First-principles data

According to rigid-ion Morse (force field), GeO8Si2Sn (#5) has a cell volume V of 469.2 Å³ and a number of formula units Z of 2.
At the r2SCAN level, Sr3ZnAl3Si2 (P-62m) shows a conventional cell volume (Z = 1) of 208.9 Å³.
According to HSEsol, Cs2HgPt2Se4 (Fmmm) has a volume of the unit cell of 1106 Å³ and a number of atoms in the cell of 36.
At the r2SCAN level, In5Ir4Ni (#123) shows a conventional cell volume of 164.5 Å³, a number of atoms in the cell of 10 and a volume per atom of 16.45 Å³.